Calculated properties

With r2SCAN+rVV10, we obtain for C13H21ClO4 [P-1] an average Bader volume of C of 7.6 Å3, an average Bader volume of H of 6.1 Å3, an average Bader volume of O of 15.9 Å3 and an average Bader volume of Cl of 31.2 Å3.

Calculations on the PtSe2 (0001) (P-3m1)/Gd2BiO2 (001) (I4/mmm) interface with r2SCAN+rVV10 yield a work per unit area to separate the interface into two free surfaces of 2.24 J/m^2, a minimum interfacial distance of 2.88 Å and a Φ(PtSe2) − Φ(Gd2BiO2) of 1.03 eV.

Calculations on SrAl2Si2O8 [C2/c] with DFT-r2SCAN yield an electric field gradient V_zz at Sr of -6.07 ×10²¹ V/m², an asymmetry parameter of the electric field gradient at Sr of 0.19, an absolute value of eQV_zz/h at the strontium nucleus of 44.8 MHz and a Sr NQR frequency ν_NQR (highest line) of 7.44 MHz.

With r2SCAN+rVV10, we obtain for the NbAu2 (11-20) (P6/mmm)/MgSe (100) (Fm-3m) interface (remark: this method failed a lab check: work of separation) a work per unit area to separate the interface into two free surfaces of 1.34 J/m^2.

Calculations on tetragonal IrNi2Cr [I-4m2] with r2SCAN with spin–orbit coupling yield a magnetic anisotropy constant K of 6.86 MJ/m³ and a magnetocrystalline energy of 1.0 meV per magnetic atom.

Calculations on a film of AlV on ZrO2 with r2SCAN with HSE06 band edges (remark: a learned potential made the glass; doubtful) yield a hole injection barrier of 4.08 eV.

With DFT-r2SCAN, we obtain for orthorhombic SnPdCe [Pnma] a modulus of rigidity (G) of 32.5 GPa, an elastic modulus (E) of 86.2 GPa, a Poisson coefficient of 0.33, a theoretical density of 8.51 g cm⁻³, a modulus of hydrostatic compression of 81.4 GPa and a universal anisotropy index A^U of 0.18.

With DFT-r2SCAN, we obtain for orthorhombic AuPd5Mn2 [Pbam] a Mn-projected spin moment magnitude from a calculation with spin-orbit coupling of 4.18 μB, a Pd-projected spin moment magnitude from a calculation with spin-orbit coupling of 0.15 μB and a total spin moment M_spin with spin–orbit coupling (SOC) of 9.18 μB per formula unit.